{"formula": "Ti8CN2", "sg": "C2/m", "xc": "r²SCAN", "states at the Fermi level [per eV per atom]": 0.40}
{"formula": "tetragonal Sn (100)/tetragonal MoO2 (100) stack, lattice match 2", "xc": "r2SCAN+rVV10", "work of separation [J/m²]": 0.758, "shortest distance across [Å]": 2.15, "contact potential [eV]": -2.14}
{"formula": "In2Ga2PSb3", "sg": "R3m", "xc": "r2SCAN+rVV10", "remark": "doubtful: it includes the strain energy of another functional's geometry", "formation energy [eV/atom]": -0.22}
{"formula": "TiMnIr6", "sg": "P-6m2", "xc": "SevenNet-0 (machine-learned potential)", "remark": "without LO-TO splitting", "highest zone-center phonon [cm-1]": 225}
{"formula": "NaInSnSe4", "sg": "I-4", "case": "Sn-119 Mossbauer data", "xc": "r2SCAN+rVV10", "isomer shift against CaSnO3 or SnO2 (Sn) [mm/s]": 1.54, "quadrupole splitting (Sn) [mm/s]": -0.75, "field gradient Vzz (Sn) [×10²¹ V/m²]": 9.04, "field gradient's asymmetry (Sn)": 0.00}
{"formula": "CuGeIrS4", "sg": "Imma", "xc": "r2SCAN + SOC", "remark": "The undoped crystal's own electrons and holes change the coefficient by 10 μV/K or more up to 10¹⁹ per cm³ at 900 K, and the second set's often at heavier doping and lower temperature too. Those values, of which some even have their sign reversed, hang on the gap, and on giving electrons and holes the same relaxation time. r2SCAN usually makes a gap too narrow. HSE06 gives these bands a gap of 1.37 eV", "undoped conductivity over relaxation time (600 K) [×10¹⁸ per Ω m s]": 0.0032, "undoped conductivity over relaxation time (900 K) [×10¹⁸ per Ω m s]": 0.077}
{"formula": "C14H10N4O3", "sg": "P-1", "xc": "r2SCAN+rVV10", "electrons per atom (filled shells, N 2p)": 3.0, "band centre from the valence band top (filled shells, N 2p) [eV]": -6.62}
{"formula": "F-43m VFeSb(100) on Pm-3m Mg3NF3(100)", "xc": "r2SCAN+rVV10", "work of separation [J/m²]": 1.57, "shortest distance across [Å]": 1.85, "interface dipole [eV]": 0.93}
{"formula": "C4H6CdClN3O3S", "sg": "P-1", "xc": "r2SCAN+rVV10 shifted to the HSE06 gap", "refractive index at 589 nm (at 25° from c)": 1.64, "refractive index at 589 nm (at 16° from b)": 1.77, "refractive index at 589 nm (at 39° from a)": 1.78}
{"formula": "MgCo6Ge6", "sg": "P6/mmm", "xc": "r²SCAN", "density [g/cm³]": 8.13, "energy above competing phases [meV/atom]": 50, "cohesive energy [eV/atom]": 4.18, "states at Fermi level [per eV per atom]": 0.33}
{"formula": "clinoenstatite (magnesium metasilicate)", "xc": "r²SCAN", "vibrational free energy (50 K) [meV/atom]": 93, "vibrational free energy (100 K) [meV/atom]": 92, "vibrational free energy (200 K) [meV/atom]": 88, "vibrational free energy (298 K) [meV/atom]": 77, "vibrational free energy (600 K) [meV/atom]": 14, "vibrational free energy (1000 K) [meV/atom]": -121}
{"formula": "Ti2N2S", "sg": "P-3m1", "xc": "r²SCAN", "nearest neighbours (Ti–N) [Å]": 1.99, "nearest neighbours (Ti–S) [Å]": 2.69}